First-principles data

Task: estimate the DFT-r2SCAN result for ZrCoAs [Pnma].
Answer: cell volume V (12 atoms) 180.4 Å³

Task: estimate the PET-MAD-S 1.6 (machine-learned potential) result for tetragonal CdP₂ [No. 98].
Answer: volume of the conventional unit cell (12 atoms) 271.1 Å³

Task: estimate the r2SCAN+rVV10 result for tetragonal Mo₈Ni [No. 139].
Answer: volume of the unit cell 270.9 Å³ and number of formula units Z 2

Task: estimate the GFN1-xTB (tight binding) result for trigonal In₃AlNAs₃ [No. 156].
Answer: cell volume (Z = 1) 181.5 Å³

Q: What does DFT-PBE give for YFe2RhGe2 [Cmmm]?
A: The conventional cell volume is 188.6 Å³ and the number of atoms in the cell is 12.

Task: estimate the DFT-PBEsol result for rock salt YP [No. 225].
Answer: unit-cell volume (8 atoms) 175.9 Å³ and volume per atom 21.98 Å³

Q: What does DFT-r2SCAN give for CaCu5-type LaCu₅?
A: The volume of the unit cell is 93.24 Å³ and the number of formula units Z is 1.

Q: What does r2SCAN+SOC give for WZrC2 [R-3m]?
A: The unit cell volume (hexagonal axes) is 137.8 Å³ and the number of atoms in the cell is 12.

Task: estimate the DFT-PBEsol result for hexagonal Y₃RhAl₃Sn₂ [No. 189].
Answer: volume of the unit cell (9 atoms) 190.8 Å³

Q: What does r2SCAN+rVV10 give for tetragonal Ag₂BeSnSe₄ [No. 82]?
A: The cell volume V (Z = 2) is 385.8 Å³ and the volume per atom is 24.11 Å³.

Q: What does DFT-r2SCAN give for monoclinic Co₃Rh₂ [No. 12]?
A: The unit-cell volume (10 atoms) is 123.9 Å³.

Q: What does DFT-r2SCAN give for cubic Ti₂CoOs [No. 225]?
A: The volume of the unit cell (Z = 4) is 225.4 Å³.

Q: What does SevenNet-l3i5+D3(BJ) (machine-learned potential) give for Ti3InN [Pm-3m]?
A: The cell volume is 71.80 Å³, the number of formula units Z is 1 and the volume per atom is 14.36 Å³.

Task: estimate the DFT-r2SCAN result for rhombohedral Zr₃In₂C₂ [No. 166].
Answer: cell volume (hexagonal axes) 375.5 Å³ and number of formula units Z 3

Task: estimate the DFT-r2SCAN result for Zn4Fe4N7 [F-43m].
Answer: unit cell volume 734.4 Å³, number of formula units Z 4 and volume per atom 12.24 Å³

Q: What does MACE-MPA-0 (machine-learned potential) give for tetragonal ScZrTi₂P₂ [No. 107]?
A: The conventional cell volume (Z = 2) is 197.7 Å³ and the volume per atom is 16.48 Å³.